crystal; symmetry; case; theory; conduction band minimum below the vacuum level [eV]
(111) Cu2CdSiTe2Se2 surface; No. 42; top layer half a layer of Cd, then Te, from the bulk band edges; DFT-HSE06; 3.6